1. triclinic K2PbCoCl6 (space group P-1, triclinic): r2SCAN+U+rVV10 energy separation to the next valence band of the same spin 0.16 eV
2. Rb2NpSnTe4 (space group P2/m): r2SCAN+rVV10 energy separation to the next valence band of the same spin 0.18 eV
3. CaFe2O2(AsO4)2 (space group C2/m): r2SCAN+U energy separation to the next valence band of the same spin 0.05 eV
4. monoclinic Na2ScMoO4 (space group P2/m, monoclinic): r2SCAN+U energy separation to the next valence band of the same spin 0.04 eV
5. tetragonal Ca2MnO3 (space group I4/mmm, tetragonal): r2SCAN+U energy separation to the next valence band of the same spin 0.27 eV
6. CuFeRhS4 (space group P4122): DFT-r2SCAN energy separation to the next valence band of the same spin 0.00 eV
7. trigonal Ba2V2F11 (space group P32, trigonal): r2SCAN+U energy separation to the next valence band of the same spin 0.00 eV, ΔE to VB top of opposite spin 2.21 eV
8. monoclinic Na3TcBr7 (space group Cm, monoclinic): r2SCAN+rVV10 energy separation to the next valence band of the same spin 0.11 eV
9. orthorhombic KLiCoO3 (space group Cmcm, orthorhombic): r2SCAN+U energy separation to the next valence band of the same spin 0.24 eV
10. orthorhombic CaCrSi2O6 (space group Pbca, orthorhombic): r2SCAN+U energy separation to the next valence band of the same spin 0.00 eV
11. rhombohedral NaIn2PuBr6 (space group R3, rhombohedral): r2SCAN+rVV10 energy separation to the next valence band of the same spin 0.18 eV, ΔE to VB top of opposite spin 0.79 eV
12. monoclinic V2F7 (space group C2/c, monoclinic): r2SCAN+U energy separation to the next valence band of the same spin 0.00 eV
13. tetragonal LaFeAsO (La-1111) (space group P4/nmm, tetragonal): DFT-r2SCAN energy separation to the next valence band of the same spin 0.63 eV
14. orthorhombic Cr3Al (space group Immm, orthorhombic): DFT-r2SCAN energy separation to the next valence band of the same spin 0.34 eV
15. YMnF7 (space group P21/c): r2SCAN+U energy separation to the next valence band of the same spin 0.00 eV
16. monoclinic ZnScMo3O8 (space group Cc, monoclinic): r2SCAN+U energy separation to the next valence band of the same spin 0.00 eV
17. CsKMoBr6 (space group P312): r2SCAN+U+rVV10 energy separation to the next valence band of the same spin 0.00 eV
18. Bi2MnSe4 (space group C2/m): r2SCAN+rVV10 energy separation to the next valence band of the same spin 0.11 eV
19. monoclinic C28H20CoN8O12 (space group C2, monoclinic): r2SCAN+rVV10 energy separation to the next valence band of the same spin 0.15 eV, ΔE to VB top of opposite spin 0.55 eV
20. cubic TiFeRuSn (space group F-43m, cubic): DFT-r2SCAN energy separation to the next valence band of the same spin 0.00 eV
21. tetragonal CrNbO4 (chromium niobate) (space group I41md, tetragonal): r2SCAN+U energy separation to the next valence band of the same spin 0.07 eV
22. monoclinic Ag3TiF9 (space group Cc, monoclinic): DFT-r2SCAN energy separation to the next valence band of the same spin 0.00 eV
23. pyrite-type manganese diselenide: DFT-r2SCAN energy separation to the next valence band of the same spin 0.28 eV
24. orthorhombic MnSb2S4 (space group Pnma, orthorhombic): DFT-r2SCAN energy separation to the next valence band of the same spin 0.02 eV